Computed values

Within r2SCAN+rVV10, Mo4 Ta3 W2 in P-3m1, No. 164 is found to have a conventional cell volume (9 atoms) of 145.8 Å³.
Cd1 In4 Mg1 S8 in F-43m, No. 216 was studied in DFT (PBE), where its conventional cell volume equals 1315 Å³, its number of formula units Z equals 4 and its volume per atom equals 23.48 Å³.
Within DFT (r2SCAN), Ag1 Ge1 Yb1 in P-62m, No. 189 is found to have a conventional cell volume of 185.4 Å³, a number of atoms in the cell of 9 and a volume per atom of 20.60 Å³.
Within DFT (PBE), As6 Ba3 Cr4 Mn2 in Immm, No. 71 is found to have a conventional cell volume of 654.9 Å³, a number of formula units Z of 2 and a volume per atom of 21.83 Å³.
Within DFT (LDA), Si1 Sn1 in Ama2, No. 40 is found to have a conventional cell volume (16 atoms) of 413.2 Å³.
In in Immm was studied in SevenNet-0 (machine-learned potential) (remark: doubtful: it relaxed to a cell whose proportions differ from the given one's by over 8%), where its conventional cell volume equals 55.34 Å³ and its number of atoms in the cell equals 2.
Within PET-MAD-S 1.6+D3(BJ) (machine-learned potential), BSe in Fmm2 is found to have a conventional cell volume (16 atoms) of 256.1 Å³.
Within DFT (LDA), PdS in P63/mmc is found to have a conventional cell volume of 61.73 Å³ and a number of formula units Z of 2.
C1 Nb3 Se3 in P21/m, No. 11 was studied in DFT (r2SCAN), where its conventional cell volume (14 atoms) equals 252.4 Å³ and its volume per atom equals 18.03 Å³.
Cd2 Se1 Te1 in P3m1, No. 156 was studied in DFT (r2SCAN), where its conventional cell volume equals 383.7 Å³ and its number of formula units Z equals 3.
Within r2SCAN+rVV10, Al1 Ga1 S1 Se2 in P-3m1, No. 164 is found to have a conventional cell volume (Z = 2) of 221.1 Å³.
Ge1 Ir5 Mo4 in P21/m, No. 11 was studied in DFT (r2SCAN), where its conventional cell volume (Z = 2) equals 294.0 Å³.